Computed values

At the PBEsol+DMFT level, monoclinic MgCo₂AsP (#8) shows a Sommerfeld parameter γ of 8.230 mJ/(mol K²). According to r²SCAN, YPt2Zn5 (Immm) has a convex hull distance ΔE_hull of 62 meV/atom, a crystal binding energy relative to isolated atoms of 3.44 eV atom⁻¹, a total density of states (TDOS) at EF of 0.35 per eV per atom, a band value of the electronic specific heat coefficient of 6.56 mJ/(mol K²), a mass density of 9.76 g/cm3 and a formation energy with SOC of -0.568 eV atom⁻¹. According to r2SCAN+rVV10, rhombohedral La₃YS₆ (#148) has a CV at 50 K of 69 J/(mol K), a CV at 100 K of 151 J/(mol K), a CV at 200 K of 214 J/(mol K), a CV at 298 K of 232 J/(mol K), a CV at 600 K of 245 J/(mol K) and a CV at 1000 K of 248 J/(mol K). At the PBEsol+DMFT level, tetragonal TiNi₅Sb (#123) (on the lattice of TiPd5Sb) shows a Sommerfeld parameter γ of 13.923 mJ/(mol K²). At the r2SCAN+rVV10 level, Si₃₉C₄₁N₁₃O₇ glass (ρ = 2.547 g/cm³) (remark: a learned potential made the glass) shows a vibrational entropy (300 K) of 1.31 k_B per atom and an E_ZPE of 108 meV/atom. At the PBEsol+DMFT level, TiIrSi (Pnma) (+0.5% uniaxial strain along [001]) shows a Sommerfeld parameter γ of 6.819 mJ/(mol K²). According to r²SCAN, hexagonal Mg₆Cu₆Zn (#191) has a convex hull distance ΔE_hull of 99 meV/atom, a crystal binding energy relative to isolated atoms of 2.74 eV atom⁻¹, a total density of states (TDOS) at EF of 0.30 per eV per atom, a band value of the electronic specific heat coefficient of 9.2 mJ/(mol K²) and a mass density of 4.81 g/cm3. At the PET-OMAD-S (machine-learned potential) level, In2SnS (I-42d) shows a minimum optical phonon frequency ω_min at the Γ point (imaginary modes negative) of 37.67 cm⁻¹, a mean linear thermal expansivity at 300 K of 4.545 ppm/K, an average Grüneisen parameter at 300 K of 0.445, an isobaric heat capacity Cp at T = 300 K of 95.80 J/(mol K) and a standard entropy at 298.15 K of 171.20 J/(mol K). At the r²SCAN level, monoclinic TiPd₈Sn₂ (#12) shows a convex hull distance ΔE_hull of 70 meV/atom, a crystal binding energy relative to isolated atoms of 4.50 eV atom⁻¹, a total density of states (TDOS) at EF of 0.46 per eV per atom, a band value of the electronic specific heat coefficient of 12.0 mJ/(mol K²), a mass density of 10.75 g/cm3 and a formation energy with SOC of -0.492 eV atom⁻¹. According to r²SCAN, orthorhombic Mg₃MnN₄ (#31) has a convex hull distance ΔE_hull of 137 meV/atom, a crystal binding energy relative to isolated atoms of 4.12 eV atom⁻¹, a total density of states (TDOS) at EF of 0.35 per eV per atom, a band value of the electronic specific heat coefficient of 6.64 mJ/(mol K²) and a mass density of 3.19 g/cm3. According to r²SCAN, hexagonal WFeB (#189) has a convex hull distance ΔE_hull of 29 meV/atom, a crystal binding energy relative to isolated atoms of 6.56 eV atom⁻¹, a total density of states (TDOS) at EF of 0.36 per eV per atom, a band value of the electronic specific heat coefficient of 2.55 mJ/(mol K²), a mass density of 13.31 g/cm3 and a formation energy with SOC of -0.272 eV atom⁻¹. At the r²SCAN level, LaYRh4In2 (P-6m2) shows a convex hull distance ΔE_hull of 106 meV/atom, a crystal binding energy relative to isolated atoms of 4.99 eV atom⁻¹, a total density of states (TDOS) at EF of 0.52 per eV per atom, a band value of the electronic specific heat coefficient of 9.84 mJ/(mol K²) and a mass density of 9.02 g/cm3. At the r²SCAN level, HfMoGa2 (Pnma) shows a convex hull distance ΔE_hull of 68 meV/atom, a crystal binding energy relative to isolated atoms of 4.79 eV atom⁻¹, a total density of states (TDOS) at EF of 0.39 per eV per atom, a band value of the electronic specific heat coefficient of 3.72 mJ/(mol K²), a mass density of 10.31 g/cm3 and a formation energy with SOC of -0.371 eV atom⁻¹. According to r²SCAN, tetragonal La₂Ir₃CuAl₄ (#115) has a convex hull distance ΔE_hull of 41 meV/atom, a crystal binding energy relative to isolated atoms of 5.55 eV atom⁻¹, a total density of states (TDOS) at EF of 0.69 per eV per atom, a band value of the electronic specific heat coefficient of 16.3 mJ/(mol K²), a mass density of 9.04 g/cm3 and a formation energy with SOC of -0.791 eV atom⁻¹. At the r2SCAN+rVV10 level, monoclinic HfS₃ (#11) shows a CV at 50 K of 19.6 J/(mol K), a CV at 100 K of 48.4 J/(mol K), a CV at 200 K of 78.0 J/(mol K), a CV at 298 K of 88.4 J/(mol K), a CV at 600 K of 96.8 J/(mol K) and a CV at 1000 K of 98.8 J/(mol K). At the r²SCAN level, tetragonal LaRhPdSbAs (#129) shows a convex hull distance ΔE_hull of 60 meV/atom, a crystal binding energy relative to isolated atoms of 4.77 eV atom⁻¹, a total density of states (TDOS) at EF of 0.39 per eV per atom, a band value of the electronic specific heat coefficient of 4.55 mJ/(mol K²), a mass density of 8.74 g/cm3 and a formation energy with SOC of -0.984 eV atom⁻¹. At the r2SCAN+rVV10 level, triclinic PbAl(OH)₂F₃ (#2) shows a S_vib at 50 K of 18.0 J/(mol K), a S_vib at 100 K of 49.5 J/(mol K), a S_vib at 200 K of 112.5 J/(mol K), a S_vib at 298 K of 165.6 J/(mol K), a S_vib at 600 K of 283.5 J/(mol K) and a S_vib at 1000 K of 383.4 J/(mol K). At the PBEsol+DMFT level, the (110) face of tetragonal Co₂CuAl₂ (#139) (4.0 Å film) shows a Sommerfeld parameter γ of 41.615 mJ/(mol K²). According to r²SCAN, tetragonal ZrIr₂Si₂ (#129) has a convex hull distance ΔE_hull of 11 meV/atom, a crystal binding energy relative to isolated atoms of 6.86 eV atom⁻¹, a total density of states (TDOS) at EF of 0.55 per eV per atom, a band value of the electronic specific heat coefficient of 6.45 mJ/(mol K²), a mass density of 11.24 g/cm3 and a formation energy with SOC of -0.992 eV atom⁻¹. At the PBEsol+DMFT level, monoclinic NiPtCu₂ (#12) shows a Sommerfeld parameter γ of 12.128 mJ/(mol K²). At the PBEsol+DMFT level, tetragonal Zr₂FeIr₂CoAl₂ (#115) (on the lattice of Ti2FeIr2CoAl2) shows a Sommerfeld parameter γ of 14.088 mJ/(mol K²). According to r2SCAN+rVV10, amorphous Ta51Al49 oxide (remark: a learned potential made the glass) has a vibrational entropy (300 K) of 2.10 k_B per atom and an E_ZPE of 80.1 meV/atom. According to r²SCAN, orthorhombic Sc₃Mg (#71) has a convex hull distance ΔE_hull of 43 meV/atom, a crystal binding energy relative to isolated atoms of 3.43 eV atom⁻¹, a total density of states (TDOS) at EF of 0.94 per eV per atom, a band value of the electronic specific heat coefficient of 8.88 mJ/(mol K²) and a mass density of 2.75 g/cm3. According to PBEsol+DMFT, NbWIr2 (Pmmm) has a Sommerfeld parameter γ of 6.584 mJ/(mol K²). According to r²SCAN, the CuSn-based alloy with site fractions of 5/10 Ag on the Cu sublattice and 4/10 Pb on the Sn sublattice (remark: it fails the test of stability) has a volume change on formation from the elements of 0.199 %, a heat of formation (ΔH_form) of 0.0434 eV/atom and an energy relative to competing phases of 0.072 eV/atom. According to r2SCAN+U+rVV10, tetragonal Cs₂CuMnCl₆ (#129) has a S_vib at 50 K of 61 J/(mol K), a S_vib at 100 K of 162 J/(mol K), a S_vib at 200 K of 307 J/(mol K), a S_vib at 298 K of 400 J/(mol K), a S_vib at 600 K of 571 J/(mol K) and a S_vib at 1000 K of 697 J/(mol K). According to r²SCAN, zircon-type TmVO₄ has a S_vib at 50 K of 7.8 J/(mol K), a S_vib at 100 K of 30.6 J/(mol K), a S_vib at 200 K of 79.8 J/(mol K), a S_vib at 298 K of 120.0 J/(mol K), a S_vib at 600 K of 207.0 J/(mol K) and a S_vib at 1000 K of 279.0 J/(mol K). At the r²SCAN level, Cu5AgAu4 (Pmmm) shows a convex hull distance ΔE_hull of 32 meV/atom, a crystal binding energy relative to isolated atoms of 3.63 eV atom⁻¹, a total density of states (TDOS) at EF of 0.28 per eV per atom, a band value of the electronic specific heat coefficient of 6.6 mJ/(mol K²), a mass density of 13.89 g/cm3 and a formation energy with SOC of -0.034 eV atom⁻¹. According to r²SCAN, hexagonal LaYRu (#189) has a convex hull distance ΔE_hull of 109 meV/atom, a crystal binding energy relative to isolated atoms of 5.00 eV atom⁻¹, a total density of states (TDOS) at EF of 0.71 per eV per atom, a band value of the electronic specific heat coefficient of 5.01 mJ/(mol K²) and a mass density of 7.13 g/cm3. At the PBEsol+DMFT level, CoNi5Cu4 (P4/mmm) shows a Sommerfeld parameter γ of 89.61 mJ/(mol K²). According to r²SCAN, Sc3AuC (I4/mcm) has a convex hull distance ΔE_hull of 0.0 meV/atom, a crystal binding energy relative to isolated atoms of 5.38 eV atom⁻¹, a total density of states (TDOS) at EF of 0.87 per eV per atom, a band value of the electronic specific heat coefficient of 10.20 mJ/(mol K²), a mass density of 6.40 g/cm3 and a formation energy with SOC of -0.782 eV atom⁻¹. Experimentally, YVO4 (I41/amd) has a linear thermal expansion coefficient of 7.3 10⁻⁶/K. Experimentally, YVO4 (zircon, I41/amd) has a heat capacity of 115 J/(mol K) (298 K). According to PET-OMAD-S (machine-learned potential), scheelite-type YVO₄ has a mean linear thermal expansivity at 300 K of 6.766 ppm/K, an average Grüneisen parameter at 300 K of 1.139, an isobaric heat capacity Cp at T = 300 K of 112.80 J/(mol K) and a standard entropy at 298.15 K of 110.10 J/(mol K).